r²SCAN gives GdCo2Ge2 (I4/mmm) an E$_{coh}$ of 4.77 eV/atom and a density ρ of 8.88 g/cc. AM05 gives jamesonite Pb$_4$FeSb$_6$S$_{14}$ a magnetic moment of 0.0 μB per atom.